DFT results

| formula | symmetry | system | method | remark | result |
|---|---|---|---|---|---|
| V2TeSe3 | Pm, #6 | - | r2SCAN+rVV10 | - | size of the spin moment per vanadium atom with spin-orbit interaction included 1.36 μ_B; net spin moment with SOC 2.52 μB per formula unit |
| NiVP2 | P63/mmc, #194 | - | r2SCAN | - | density 5.556 g/cm^3; mean nearest-neighbour distance 2.314 Å; unit cell dimension a 3.285 Å; lattice parameter c 10.97 Å; mean V-site bond distance (CN = 8) 2.484 Å |
| Mn2Co3Ge | P-3m1, #164 | - | rMS-RPBEl | - | net spin moment 1.50 Bohr magnetons per atom |
| ScPb | Cmcm | - | r2SCAN | - | lowest zone-center optical phonon frequency (negative if imaginary) 39.12 cm⁻¹ |
| mullite-type LaMn2O5 | - | - | r2SCAN+U | - | root-mean-square displacement of oxygen atoms along a at 298 K 0.082 Å; rms displacement of O along the b axis at 298 K 0.072 Å; O c-axis RMS displacement at 298 K 0.068 Å |
| Tl3Ac2PuS6 | C2/m, #12 | - | r2SCAN+rVV10 | - | distance between the nearest plutonium and sulfur atoms 2.82 Å; distance between the nearest actinium and sulfur atoms 2.98 Å; distance between the nearest thallium and sulfur atoms 3.21 Å |
| C12H14N2O3S | P-1, #2 | - | r2SCAN+rVV10 | - | distance between the nearest hydrogen and nitrogen atoms 1.02 Å; distance between the nearest carbon and hydrogen atoms 1.08 Å; distance between the nearest carbon and oxygen atoms 1.21 Å; distance between the nearest carbon and nitrogen atoms 1.33 Å; smallest carbon–carbon separation d_min 1.39 Å; distance between the nearest carbon and sulfur atoms 1.68 Å |
| CaCo2(P2O7)2 | P1, #1 | - | r2SCAN+U | - | stiffness coefficient c45 -4.3 GPa; stiffness coefficient c46 6.0 GPa; stiffness coefficient c56 -1.5 GPa |
| C6H4Ag2N8 | Pna21 | - | r2SCAN+rVV10 | - | E_form 0.23 eV per atom |
| TiFe4P2 | P42/mnm, #136 | - | r2SCAN | - | color coordinate L* 78; a* 1; CIELAB yellow-blue coordinate b* 1; C*ab 2 |
| Cu6CoNi | P-6m2, #187 | - | EAM (force field) | - | V/N 11.8 A^3/atom |
| HfRuIrGa | F-43m, #216 | - | r2SCAN | - | Hf RMS displacement per axis at 0 K 0.027 Å; Ru RMS displacement per axis at 0 K 0.031 Å; Ir RMS displacement per axis at 0 K 0.027 Å; Ga RMS displacement per axis at 0 K 0.039 Å |
| Pb2SmAl3O8 | Pn-3m | - | r2SCAN shifted to the HSE06 gap | - | E_onset (direct absorption, α = 10/μm) 5.04 eV; 589 nm absorption coefficient due to k-conserving transitions 0.00 per μm; ideal solar cell efficiency η (thickness L = 0.5 μm, direct absorption) 0.0 % |
| CaRh2PdB | P4/mmm, #123 | - | r2SCAN | - | Vzz at the Ca nucleus -0.33 ×10²¹ V/m²; EFG asymmetry parameter η at the Ca site 0.00; modulus of the calcium nuclear quadrupole coupling e²Qq/h 0.329 MHz; highest NQR transition frequency for Ca 0.070 MHz; Vzz at the Rh nucleus -5.27 ×10²¹ V/m²; EFG asymmetry parameter η at the Rh site 0.36 |
| Sc4RuPd3 | P4/mmm, #123 | - | r2SCAN | - | bulk modulus B 128 GPa |
| YHf3Zr2N6 | C2/m, #12 | - | r2SCAN | - | DOS(EF) (with SOC) 0.26 per eV per atom; binding energy per atom relative to free atoms (SOC included) 7.10 eV per atom |
| AgInGeS4 | I-4 | - | HSE06 | - | calculated band gap Eg 2.60 eV |
| CuScW2O8 | P-1, #2 | electron transport | r2SCAN with spin–orbit coupling | The undoped crystal's own electrons and holes change the coefficient by 10 μV/K or more up to 10¹⁹ per cm³ at 900 K, and the second set's often at heavier doping and lower temperature too. Those values hang on the gap, and on giving electrons and holes the same relaxation time. r2SCAN usually makes a gap too narrow. HSE06 gives these bands a gap of 2.08 eV | maximum power factor divided by relaxation time at room temperature 14 ×10¹⁰ W/(m K² s); maximum power factor divided by relaxation time at 600 K 26 ×10¹⁰ W/(m K² s); maximum power factor divided by relaxation time at 900 K 29 ×10¹⁰ W/(m K² s) |
| InCr2F6 | C2, #5 | - | r2SCAN+U | - | modulus of rigidity 11.6 GPa; Young's modulus (Y) 31.1 GPa; Poisson's ratio ν 0.34; density 3.69 g/cm^3; bulk modulus −V(∂P/∂V) 29.6 GPa; universal anisotropic index 0.82 |
| Al6NP2As3 | P3m1 | - | PBEsol | - | elastic stiffness c44 33.37 GPa; Voigt-Reuss-Hill Poisson ratio ν_VRH 0.369; hardness (Vickers, empirical estimate) 3.647 GPa; isotropic aggregate VP 6.011 km/s; polycrystalline shear wave velocity 2.734 km/s; θD from the mean sound velocity 339.1 K |
| ordered ZnTe0.75Se0.25 | Pmm2, #25 | - | r2SCAN+rVV10 | - | density 5.64 g/cm^3; E_compound − E_competing phases 14 meV atom⁻¹; cohesive energy 2.71 eV per atom |
| Zn2TeO5 | C2/c, #15 | - | r2SCAN | - | root-mean-square displacement of zinc atoms along a at 298 K 0.088 Å; rms displacement of Zn along the b axis at 298 K 0.083 Å; Zn c-axis RMS displacement at 298 K 0.098 Å; root-mean-square displacement of tellurium atoms along a at 298 K 0.065 Å; rms displacement of Te along the b axis at 298 K 0.061 Å; Te c-axis RMS displacement at 298 K 0.059 Å |
| La5O2NS4 | C2/m, #12 | holes in the valence band | HSE06 with spin–orbit coupling | - | maximum power factor divided by relaxation time at room temperature 6.0 ×10¹⁰ W/(m K² s); maximum power factor divided by relaxation time at 600 K 7.8 ×10¹⁰ W/(m K² s); maximum power factor divided by relaxation time at 900 K 8.4 ×10¹⁰ W/(m K² s) |
| AgZnAlF6 | P-31c, #163 | electron transport | r2SCAN with spin–orbit coupling | - | maximum power factor divided by relaxation time at room temperature 3.0 ×10¹⁰ W/(m K² s); maximum power factor divided by relaxation time at 900 K 17 ×10¹⁰ W/(m K² s) |